Computed values

compound	space group	theory	result
monoclinic C₁₀H₁₈MnN₂O₈	No. 14	r2SCAN+rVV10 shifted to the HSE06 gap	static refractive index n(0) 1.62; high-frequency relative permittivity 2.63; n at 589 nm 1.65; birefringence in the long-wavelength limit 0.161; Δn at 589 nm 0.178; Abbe value 29
Cu2MnSnSe2S2	C2	r2SCAN shifted to the HSE06 gap	static refractive index n(0) 2.93; high-frequency relative permittivity 8.60; n at 589 nm 3.32; birefringence in the long-wavelength limit 0.130; Δn at 589 nm 0.343; direct absorption onset at α = 1 μm⁻¹ 1.13 eV
monoclinic Ag₂Ca₃O₁₄Si₄	No. 15	r2SCAN shifted to the HSE06 gap	static refractive index n(0) 1.92; high-frequency relative permittivity 3.68; n at 589 nm 2.02; birefringence in the long-wavelength limit 0.118; Δn at 589 nm 0.157; direct absorption onset at α = 1 μm⁻¹ 2.68 eV
Na3LiNp2N6	C2/m	r2SCAN shifted to the HSE06 gap with spin–orbit coupling	static refractive index n(0) 2.70; high-frequency relative permittivity 7.28; n at 589 nm 3.05; birefringence in the long-wavelength limit 0.804; Δn at 589 nm 1.339; direct absorption onset at α = 1 μm⁻¹ 1.88 eV
NaLiUCl6	P-31c	r2SCAN+U shifted to the HSE06 gap	static refractive index n(0) 1.72; high-frequency relative permittivity 2.97; n at 589 nm 1.75; birefringence in the long-wavelength limit 0.024; Δn at 589 nm 0.027; Abbe value 35
rhombohedral Al₃F₁₂NaRb₂	No. 166	r2SCAN shifted to the HSE06 gap	static refractive index n(0) 1.37; high-frequency relative permittivity 1.88; n at 589 nm 1.38; birefringence in the long-wavelength limit 0.004; Δn at 589 nm 0.004; Abbe value 130
monoclinic C₁₁H₁₁NO₄	No. 4	r2SCAN+rVV10 shifted to the HSE06 gap	static refractive index n(0) 1.69; high-frequency relative permittivity 2.87; n at 589 nm 1.72; birefringence in the long-wavelength limit 0.182; Δn at 589 nm 0.200; Abbe value 33
triclinic FSe	No. 1	r2SCAN+rVV10 shifted to the HSE06 gap	static refractive index n(0) 2.18; high-frequency relative permittivity 4.77; n at 589 nm 2.39; birefringence in the long-wavelength limit 0.481; Δn at 589 nm 0.648; direct absorption onset at α = 1 μm⁻¹ 2.52 eV
rhombohedral KO₁₂Ti₂V₃	No. 167	r2SCAN shifted to the HSE06 gap	static refractive index n(0) 2.09; high-frequency relative permittivity 4.36; n at 589 nm 2.18; birefringence in the long-wavelength limit 0.014; Δn at 589 nm 0.012; Abbe value 15
3R-CuFeO₂	-	r2SCAN+U shifted to the HSE06 gap	static refractive index n(0) 2.58; high-frequency relative permittivity 6.67; n at 589 nm 3.51; birefringence in the long-wavelength limit 0.110; Δn at 589 nm 0.873; direct absorption onset at α = 1 μm⁻¹ 1.89 eV
orthorhombic LaMgRbSe₃	No. 63	r2SCAN+rVV10 shifted to the HSE06 gap	static refractive index n(0) 2.18; high-frequency relative permittivity 4.75; n at 589 nm 2.30; birefringence in the long-wavelength limit 0.115; Δn at 589 nm 0.142; Abbe value 13
trigonal AgAlCl₆Cs₂	No. 164	r2SCAN+rVV10 shifted to the HSE06 gap	static refractive index n(0) 1.73; high-frequency relative permittivity 3.01; n at 589 nm 1.76; birefringence in the long-wavelength limit 0.029; Δn at 589 nm 0.032; Abbe value 47
orthorhombic AsBaMgPSr	No. 36	r2SCAN+rVV10 shifted to the HSE06 gap	static refractive index n(0) 2.74; high-frequency relative permittivity 7.49; n at 589 nm 3.22; birefringence in the long-wavelength limit 0.013; Δn at 589 nm 0.011; direct absorption onset at α = 1 μm⁻¹ 1.95 eV
triclinic FeLi₂O₈P₂	No. 2	r2SCAN+U shifted to the HSE06 gap	static refractive index n(0) 1.91; high-frequency relative permittivity 3.65; n at 589 nm 2.21; birefringence in the long-wavelength limit 0.536; Δn at 589 nm 1.137; direct absorption onset at α = 1 μm⁻¹ 2.52 eV
tetragonal CuMg₃₀NiO₃₂	No. 123	r2SCAN+U shifted to the HSE06 gap	static refractive index n(0) 1.66; high-frequency relative permittivity 2.76; n at 589 nm 1.68; birefringence in the long-wavelength limit 0.010; Δn at 589 nm 0.012; Abbe value 70
WMo2Te4Se2	P3m1	r2SCAN+rVV10 shifted to the HSE06 gap	static refractive index n(0) 3.79; high-frequency relative permittivity 14.3; n at 589 nm 4.39; birefringence in the long-wavelength limit 0.840; Δn at 589 nm 1.012; direct absorption onset at α = 1 μm⁻¹ 1.36 eV